First-principles data

TbTl [Pm-3m] | r2SCAN meta-GGA | formation enthalpy -0.47 eV/atom
claudetite II (arsenic(III) oxide) [P21/c] | r²SCAN and r²SCAN+rVV10 | static dielectric constant ε_0 7.2; vs experiment: As2O3 (senarmontite type, Fd-3m): static permittivity = 3.3